First-principles data

zinc-blende GaAs [F-43m] | AM05 | elastic modulus C33: 108 GPa | elastic modulus C44: 55.8 GPa | elastic modulus C66: 55.8 GPa; vs experimental value: C44 59.4 GPa (zinc blende, 300 K)
CdGe₂O₅ [P1̄] | r2SCAN+rVV10 | maximum acousto-optic figure of merit M_2 for longitudinal waves: 1.38 10⁻¹⁵ s³/kg | maximum Brillouin figure of merit n⁷p²/(ρv): 43.5 10⁻⁹ m² s/kg | pressure dependence of the mean index of refraction d⟨n⟩/dP: -0.96 10⁻³ per GPa | highest photoelastic stress coefficient: 5.99 per TPa
BiMg₂O₂(PO₄) [Pnma], interstitial O | HSE06 (remark: further charges may be stable) | donor level (+/0) above E_v: 1.06 eV | donor level (+/0) below E_c: 4.02 eV | transition level (0/2-) above E_v: 2.74 eV | transition level (0/2-) below E_c: 2.35 eV
Ge₃O₄ [P4₂/mbc], temp. 300 K | r2SCAN | median speed of the phonons responsible for heat conduction along the easiest heat-flow direction: 2.7 km/s | median lifetime of heat-carrying phonons along the direction of highest thermal conductivity: 27 ps
Rb2ScPaSe4 [P2/m] | r2SCAN+rVV10 | first-neighbor distance r(Sc–Se): 2.78 Å | first-neighbor distance r(Pa–Se): 2.88 Å | first-neighbor distance r(Rb–Se): 3.32 Å
Co₃Ga [P6₃/mmc] | r2SCAN | atomic volume: 11.4 A^3/atom
Y₂CuGe [Amm2] | r2SCAN (remark: metallic, and in good metals electrons carry most of the heat) | B/G: 1.56 | longitudinal acoustic velocity: 5.00 km/s | transverse sound velocity: 2.94 km/s | average sound velocity: 3.26 km/s | Debye temperature T_D: 343 K | κ_L,min: 0.76 W/(m K)
PdSeS [Pca2₁], temperature: 900, bands: hse06, carriers: electrons, doping: 19 | AMSET without the carriers' screening of phonons (r2SCAN's bands fitted to HSE06's, with spin-orbit coupling) | fraction of electron scattering due to polar phonons in the pure crystal at 900 K: 65 % | Fröhlich scattering rate for electrons in the pristine material at 900 K: 25.3 per ps | electrical conductivity σ calculated with AMSET for 10¹⁹ cm⁻³ electron doping at 900 K: 71 S/cm | thermoelectric power from AMSET for 10¹⁹ electrons/cm³ at 900 K: -458 μV/K
NaTlI₂ [R3̄m] | r2SCAN+rVV10 | zz component of the Na electric-field-gradient tensor in its principal axis system: 0.072 ×10²¹ V/m² | EFG asymmetry (Na): 0.00 | magnitude of the Na quadrupole coupling constant: 0.180 MHz | position of the highest-frequency peak in the sodium NQR spectrum: 0.090 MHz | zz component of the Tl electric-field-gradient tensor in its principal axis system: -3.10 ×10²¹ V/m² | EFG asymmetry (Tl): 0.00
Ni5Cu3 [Cmmm] | r2SCAN + spin-orbit coupling | spin magnetization: 0.35 T
Au3SbTe [R3m] | r2SCAN+rVV10 | average atomic basin volume of gold from Bader analysis: 27.7 Å³ | average atomic basin volume of antimony from Bader analysis: 24.7 Å³ | average atomic basin volume of tellurium from Bader analysis: 29.2 Å³
Ni₃PtN [Pm3̄m] | HISS | calculated electronic band gap: 0.00 eV
BaDyCo₄O₇ [Cmc2₁] | r2SCAN+U shifted to the HSE06 gap | refractive index along the a axis at 589 nm: 2.22 | index of refraction for b-polarized light (589 nm): 2.24 | c-axis refractive index at 589 nm: 2.28
Cs₂Au₂TiTe₄ [C222] | r2SCAN+rVV10 | E_form: -0.83 eV atom⁻¹
Ca₂Pt₃O₈ [R3̄m] | r2SCAN | u_rms of Ca along c at 298 K: 0.087 Å | root mean square atomic displacement (Ca, ⊥ c, 298 K): 0.077 Å | u_rms of Pt along c at 298 K: 0.076 Å | root mean square atomic displacement (Pt, ⊥ c, 298 K): 0.055 Å | u_rms of O along c at 298 K: 0.088 Å | root mean square atomic displacement (O, ⊥ c, 298 K): 0.076 Å
K₂B₂S₇ [C2/c], holes | r2SCAN + spin-orbit coupling | thermopower at 300 K for a doping level of 1e+18 cm⁻³: 611 μV/K | thermopower at 300 K for a doping level of 1e+19 cm⁻³: 414 μV/K | thermopower at 300 K for a doping level of 1e+20 cm⁻³: 222 μV/K | thermopower at 300 K for a doping level of 1e+21 cm⁻³: 71 μV/K